First-principles data

formula	space group	functional	volume-normalised absorption cross-section of a small spherical particle in water over 400–700 nm [μm²/μm³]	volume-normalised absorption cross-section of a small spherical particle in water over 700–1350 nm [μm²/μm³]
GeSbZr<sub>4</sub>	P4/mcc, no. 124	r²SCAN	15	4.9
InPd<sub>4</sub>SnZn<sub>2</sub>	P4/mmm, no. 123	r²SCAN	34	1.5
Rh<sub>3</sub>SiZr<sub>2</sub>	R-3m, no. 166	r²SCAN	13	3.6
Ag<sub>2</sub>Pd	I4/mmm, no. 139	r²SCAN	25	5.9
Ag<sub>9</sub>Mg<sub>2</sub>Sn	P4/mmm, no. 123	r²SCAN	23	1.6
C<sub>2</sub>La<sub>2</sub>Te	C2/c, no. 15	r²SCAN	19	9.4
AgInBi	F-43m	r²SCAN+rVV10	17	2.7
EuNpO<sub>4</sub>	R-3m, no. 166	r²SCAN+U	5.9	1.0
Hf2ZrNiIr2Al3	Amm2	r²SCAN	12	4.3
Au<sub>3</sub>Ga<sub>4</sub>IrLa<sub>2</sub>	P-4m2, no. 115	r²SCAN	21	5.8
CuLaSi	I4<sub>1</sub>md, no. 109	r²SCAN	17	6.4
As<sub>2</sub>La<sub>6</sub>S<sub>3</sub>Sb	C2/m, no. 12	r²SCAN+rVV10	11	20
Al<sub>9</sub>PdSr	P6<sub>3</sub>/mmc, no. 194	r²SCAN	8.0	2.9
ordered Ba<sub>0.5</sub>Sr<sub>0.5</sub>Ag	Amm2, no. 38	r²SCAN	42	8.3
Ag2Te	P4212	r²SCAN+rVV10	7.2	1.9
GaIr<sub>2</sub>Li<sub>2</sub>SiTi<sub>2</sub>	P-4m2, no. 115	r²SCAN	8.2	0.77
GaMg<sub>2</sub>Pd<sub>2</sub>Sc	Pmc2<sub>1</sub>, no. 26	r²SCAN	20	4.6
NbW<sub>7</sub>	P4/mmm, no. 123	r²SCAN	11	4.6
TiNbAuAl	Pmmm	r²SCAN	16	5.4
Pt3Cu4Au2	C2/m	r²SCAN	19	4.0
Y2ZrSb3	I4/mmm	r²SCAN+rVV10	13	7.9
Zn<sub>11</sub>Zr	I4<sub>1</sub>/amd, no. 141	r²SCAN	7.2	3.6
Ca4PdSn8	Pmm2	r²SCAN	24	3.4
GaS<sub>4</sub>Sc<sub>8</sub>	I4/m, no. 87	r²SCAN	22	7.5
C<sub>4</sub>Nb<sub>6</sub>Rh	Cmcm, no. 63	r²SCAN	14	4.5
AlZn<sub>2</sub>Zr<sub>3</sub>	P4/mmm, no. 123	r²SCAN	15	5.7
IrPd<sub>2</sub>Sb<sub>6</sub>	P-31m, no. 162	r²SCAN	10	3.4
Fe<sub>2</sub>O<sub>9</sub>Sr<sub>3</sub>Ti	P-3m1, no. 164	r²SCAN+U	11	12
ordered Li<sub>2</sub>AuIn<sub>0.5</sub>Al<sub>0.5</sub>	P-4m2, no. 115	r²SCAN	53	1.4
ordered Mg<sub>2</sub>RhSn<sub>0.5</sub>Si<sub>0.5</sub>	P-6m2, no. 187	r²SCAN	21	4.7
BiP<sub>3</sub>Se<sub>2</sub>Y<sub>6</sub>	C2/m, no. 12	r²SCAN	10	13